Ba₈Sb₅I [I4̄, tetragonal] / r2SCAN+rVV10 / average volume per atom 41 Å³/atom
Mn₂TiSi [P4/mmm, tetragonal] / r2SCAN / average volume per atom 13 Å³/atom